Calculated properties

FrKF4 [C2/c] was studied in r2SCAN meta-GGA, where its hole eff. mass (b direction) equals 15 m_e and its hole effective mass mh* at 19° from [001] equals 42 m_e.

YCuGeSe3 [Cmcm] was studied in r2SCAN meta-GGA, where its mh* along a equals 0.38 m_e, its mh* along c equals 1.2 m_e and its hole eff. mass (b direction) equals 41 m_e.

Within r2SCAN meta-GGA, La2MgZrO6 [P21/c] is found to have a m* of holes at 3° from the normal to (001) of 3.0 m_e, a hole eff. mass (b direction) of 5.0 m_e and a hole band mass in a direction inclined at 3° to [100] of 5.8 m_e.

Within r2SCAN meta-GGA, Lu5Y3O12 [I212121] is found to have a mh* along a of 3.8 m_e, a mh* along c of 4.1 m_e and a hole eff. mass (b direction) of 5.7 m_e.

Within r2SCAN+U, CoTiO3 [R-3] is found to have a basal-plane hole effective mass of 9.6 m_e and a mh* along c of 24 m_e.

Within r2SCAN+U, BaMn2(PO4)2 [C2] is found to have a mh* along a of 5.0 m_e and a hole eff. mass (b direction) of 9.3 m_e.

Na4HgBi2 [R-3m] was studied in r2SCAN+rVV10, where its basal-plane hole effective mass equals 0.73 m_e and its mh* along c equals 1.1 m_e.

Within r2SCAN+U, Na2Mn(CO3)(PO4) [P21/m] is found to have a hole eff. mass (b direction) of 1.6 m_e and a mh* along a of 11 m_e.

Within r2SCAN+U, Li4CrSbO6 [C2] is found to have a hole eff. mass (b direction) of 4.2 m_e, a hole band mass in a direction inclined at 4° to [100] of 12 m_e and a m* of holes at 4° from the normal to (001) of 40 m_e.

ScCl3·6H2O [P21/c] was studied in r2SCAN+rVV10, where its hole eff. mass (b direction) equals 5.7 m_e, its hole band mass in a direction inclined at 2° to [100] equals 7.0 m_e and its m* of holes at 2° from the normal to (001) equals 23 m_e.

KV(SO4)2 [C2/m] was studied in r2SCAN+U, where its mh* along a equals 3.7 m_e and its hole eff. mass (b direction) equals 8.5 m_e.

Within r2SCAN+U, Ba4ScU3O12 [C2/m] is found to have a hole eff. mass (b direction) of 8.8 m_e and a mh* along a of 11 m_e.